First-principles data

Q: What does r2SCAN meta-GGA give for Sc₄Ni₈Pt₈Zn₃Au (space group No. 42)?
A: The mean distance from Zn to its 16 nearest neighbours is 2.965 Å.